Compound, Symmetry, Functional, Result
Pb2Sc9N6S2, "P-3m1, trigonal", PBEsol, net magnetic moment μ 0.00 μB per atom
Ni5HfO4(BO3)2, "Pnma, orthorhombic", r²SCAN+U, electric field gradient V_zz at Hf 28.4 ×10²¹ V/m²; asymmetry parameter of the electric field gradient at Hf 0.59; modulus of the hafnium nuclear quadrupole coupling e²Qq/h 2317 MHz; frequency of the uppermost Hf NQR line 478 MHz
Pu2RuAg, "P4/mmm, tetragonal", r2SCAN, real dielectric function ε_1(633 nm) 0.47; imaginary permittivity ε″ at 633 nm 24
VIrP, Pnma, r2SCAN, Ir–P nearest-neighbor distance 2.28 Å; V–P nearest-neighbor distance 2.47 Å